Simulation summary

formula	space group	method	result
GaBa2GeN	#11	r2SCAN+rVV10	electric field gradient Vzz at Ga 15.3 ×10²¹ V/m²; EFG asymmetry parameter η at the Ga site 0.57; size of the Ga NMR quadrupolar coupling CQ 63.2 MHz; maximum gallium nuclear quadrupole resonance (NQR) frequency 33.3 MHz; electric field gradient Vzz at Ge 4.42 ×10²¹ V/m²; EFG asymmetry parameter η at the Ge site 0.33
La2Ir4Ga3Al	P-4m2	DFT-r2SCAN	electric field gradient Vzz at Al -0.30 ×10²¹ V/m²; EFG asymmetry parameter η at the Al site 0.00
CsAgTiCl6	P312	r2SCAN+rVV10	electric field gradient Vzz at Ti -0.28 ×10²¹ V/m²; EFG asymmetry parameter η at the Ti site 0.14; size of the Ti NMR quadrupolar coupling CQ 1.68 MHz; maximum titanium nuclear quadrupole resonance (NQR) frequency 0.360 MHz; electric field gradient Vzz at Cl 8.04 ×10²¹ V/m²; EFG asymmetry parameter η at the Cl site 0.40
GaAu2Sc2	#127	DFT-r2SCAN	electric field gradient Vzz at Sc 3.06 ×10²¹ V/m²; EFG asymmetry parameter η at the Sc site 0.82; size of the Sc NMR quadrupolar coupling CQ 16.3 MHz; maximum scandium nuclear quadrupole resonance (NQR) frequency 3.24 MHz; electric field gradient Vzz at Ga 4.45 ×10²¹ V/m²; EFG asymmetry parameter η at the Ga site 0.00